In2UMoO8 (space group Cmmm) / r2SCAN+U (remark: has imaginary modes; without LO-TO splitting) / top optical phonon: 744 cm-1
NaTaO3(120) with a TiN(001) overlayer / r2SCAN+rVV10 (remark: this method failed a lab check: a work of adhesion's change between two substrates) / work of separation: 0.670 J/m² / work of adhesion (at most twice the metal's surface energy): 0.668 J/m² / contact angle: 129 degrees